formula, symmetry, case, functional, surface energy per unit area [J m⁻²]
rubidium pentasulfide, P2₁2₁2₁, "(010) surface, a half-occupied layer of Rb₂S₂ termination above S, S, S, RbS, RbS, S, S, S and Rb₂S₂", r²SCAN+rVV10, 0.29
Mn₄Fe₃In₂, P1̄, (010) surface, r²SCAN, 1.29